Simulation summary

With r2SCAN, we obtain for (Al2O3)0.504(HfO2)0.256(MgO)0.241 glass (remark: a learned potential made the glass) a static dielectric constant of 10.913. With r2SCAN, we obtain for amorphous Si79Li21 oxide (remark: a learned potential made the glass) a static dielectric constant of 4.795. Calculations on Al0.62B0.2Si0.18O0.7N0.59 glass with r2SCAN (remark: a learned potential made the glass) yield a static dielectric constant of 8.67. Calculations on (Al2O3)0.47(Y2O3)0.27(SiO2)0.261 glass with r2SCAN (remark: a learned potential made the glass) yield a static dielectric constant of 10.559.